Task: estimate the r2SCAN+rVV10 result for the Ba-Rh-Pt compound Ba8Rh3Pt (#166).
Answer: ε1 at 633 nm 3.7 and ε″(633 nm) 11